[r²SCAN] Ag₅Al₂Cd in Pmm2: conventional cell volume = 136.7 Å³, number of formula units Z = 1
[PBEsol] OZr₃ in P6/mmm: conventional cell volume = 210.7 Å³, number of formula units Z = 3
[SevenNet-0 (machine-learned potential)] Mn2FeNi in P4/mmm: conventional cell volume = 94.60 Å³, number of formula units Z = 2
[LAK] normal spinel magnesium orthostannate: conventional cell volume (56 atoms) = 636.5 Å³, volume per atom = 11.37 Å³